r2SCAN run on tetragonal BaLa2Zn in P4/mmm finished: largest on-site spin moment (sphere-integrated) = 0.10 μ_B
r2SCAN+rVV10 run on orthorhombic Tl2MnCrS4 in Fddd finished: largest on-site spin moment (sphere-integrated) = 3.92 μ_B
r2SCAN run on cubic GdPb3 in Pm-3m finished: largest on-site spin moment (sphere-integrated) = 7.18 μ_B
r2SCAN+rVV10 run on orthorhombic LiBaPuSe3 in Cmcm finished: largest on-site spin moment (sphere-integrated) = 4.80 μ_B
r2SCAN+U run on BaMnP2O7 in P-1 finished: largest on-site spin moment (sphere-integrated) = 4.19 μ_B
r2SCAN+U run on orthorhombic LiMn4O8 in P212121 finished: largest on-site spin moment (sphere-integrated) = 3.36 μ_B, mean spin-splitting energy over the uppermost 1 eV of the occupied bands = 0.013 eV, mean spin-splitting energy over the first 1 eV of the unoccupied bands = 0.011 eV
r2SCAN run on Co4PdIn5 in P4/mmm finished: largest on-site spin moment (sphere-integrated) = 1.32 μ_B
r2SCAN+rVV10 run on monoclinic Cs3Ac2NpSe6 in C2/m finished: largest on-site spin moment (sphere-integrated) = 3.77 μ_B
r2SCAN run on monoclinic AgBiF5 in C2/c finished: largest on-site spin moment (sphere-integrated) = 0.45 μ_B
r2SCAN+U run on monoclinic Cs2ScPu3O12 in C2/m finished: largest on-site spin moment (sphere-integrated) = 2.55 μ_B
r2SCAN run on orthorhombic YFeSi in Pnma finished: largest on-site spin moment (sphere-integrated) = 2.63 μ_B, E(best non-AM order) − E(best AM order) = -30 meV per magnetic atom
r2SCAN+rVV10 run on rhombohedral Y2N in R-3m finished: largest on-site spin moment (sphere-integrated) = 0.13 μ_B
r2SCAN+rVV10 run on NpHICl in R3m finished: largest on-site spin moment (sphere-integrated) = 3.36 μ_B
r2SCAN+rVV10 run on monoclinic Cd2MnSe3 in Cc finished: largest on-site spin moment (sphere-integrated) = 4.26 μ_B, E(best non-AM order) − E(best AM order) = -2.8 meV per magnetic atom
r2SCAN run on tetragonal Sc4PdZn in P4/mmm finished: largest on-site spin moment (sphere-integrated) = 0.37 μ_B
r2SCAN run on tetragonal Li6FeN4 in P42/nmc finished: largest on-site spin moment (sphere-integrated) = 1.39 μ_B